When BaAl2Ge2 (I4/mmm, No. 139) is calculated with DFT-r2SCAN, the phonon cutoff energy is 44 meV. When BaAg (Pnma, No. 62) is calculated with DFT-r2SCAN, the phonon cutoff energy is 12 meV. We ran DFT-r2SCAN on YZn12 (I4/mmm, No. 139) and found that its phonon cutoff energy is 35 meV. When Sc2PtAuGe2 (P3m1) is calculated with PBEsol + SOC, the phonon cutoff energy is 33 meV. We ran DFT-r2SCAN on CoIn3 (P4_2/mnm, No. 136) and found that its phonon cutoff energy is 30 meV. When mobile electrons in ordered Ga0.5Al0.5N (Pmc2_1, No. 26) is calculated with PBEsol on HSE06 bands, the phonon cutoff energy is 105 meV. When Zr2Mo2C3 (C2/m, No. 12) is calculated with DFT-r2SCAN, the phonon cutoff energy is 89 meV. We ran DFT-r2SCAN on Ti2Ag (I4/mmm, No. 139) and found that its phonon cutoff energy is 37 meV. We ran PBEsol + SOC on HfAg (P4/nmm, No. 129) and found that its phonon cutoff energy is 21 meV. We ran DFT-r2SCAN on La5B2N6 (C2/m, No. 12) and found that its phonon cutoff energy is 130 meV. When LaCu4P3 (P4/nmm, No. 129) is calculated with DFT-r2SCAN, the phonon cutoff energy is 46 meV. When delta-WC is calculated with PBEsol + SOC, the phonon cutoff energy is 94 meV. When LaMg4Cu (P-62m) is calculated with DFT-r2SCAN, the phonon cutoff energy is 36 meV. We ran DFT-r2SCAN on CaCu2Si2 (I4/mmm) and found that its phonon cutoff energy is 51 meV. We ran PBEsol on HSE06 bands on mobile electrons in TeO3 (R-3c, No. 167) and found that its phonon cutoff energy is 111 meV.